First-principles data

Ag2ZnAuF6 (space group P-1) / r2SCAN shifted to the HSE06 gap / refractive index at 589 nm (at 20° from c) 1.91 / refractive index at 589 nm (at 9° from b) 2.03 / refractive index at 589 nm (nearly perpendicular to the bc plane) 2.19
TlCuNpS3 (space group Cmcm) / r2SCAN shifted to the HSE06 gap / refractive index at 589 nm (along a) 3.51 / refractive index at 589 nm (along b) 2.75 / refractive index at 589 nm (along c) 3.44
Na2CeP2 (space group P-3m1) / r2SCAN shifted to the HSE06 gap / refractive index at 589 nm (across c) 3.90 / refractive index at 589 nm (along c) 3.28
TlCaBiI6 (space group P312) / r2SCAN shifted to the HSE06 gap+SOC / refractive index at 589 nm (across c) 2.91 / refractive index at 589 nm (along c) 2.83